* Zr5Sn3S [P63/mcm]: r2SCAN meta-GGA total spin moment 0.00 μB/formula unit
* LaRu [Pm-3m]: GGA-PBE magnetic moment 0.00 μB per formula unit
* VSn3S2Se6 [P2/m]: r2SCAN+rVV10 (remark: another spin order may be lower) magnetic moment per formula unit 1.09 μB
* Pt2InBi [P-6m2]: r2SCAN+rVV10 net moment per formula unit 0.00 μB
* alpha-lithium metaborate: r2SCAN+rVV10 net magnetic moment 0.00 μB per formula unit
* La7NdRh2Ag6 [Fmm2]: GGA-PBEsol (remark: another spin order may be lower) M_tot 3.69 μB per formula unit
* Cu2FeGeSe4 [Pmn21]: GAM (remark: not the ground state) total spin moment per formula unit 4.00 μB
* Rb2O3(ClO4) [Amm2]: r2SCAN meta-GGA (remark: the magnetic order is undecided) total spin moment 1.0 μB per formula unit